Calculated properties

chalcopyrite AgGaS2 in I-42d, -1.2% uniaxial strain along [110]; DFT (PBEsol); lowest zone-center optical phonon frequency (negative if imaginary): 34.53 cm^-1
Mg6CoO8 in Fm-3m; r2SCAN+U; maximum phonon frequency: 685 cm^-1; highest Γ-point LO phonon wavenumber: 685 cm^-1; mean vibrational frequency: 412 cm^-1; Debye temperature Θ_D based on the mean phonon frequency ⟨ω⟩: 790 K; largest phonon DOS gap: 0 cm^-1; zero-point energy (ZPE): 76.6 meV atom⁻¹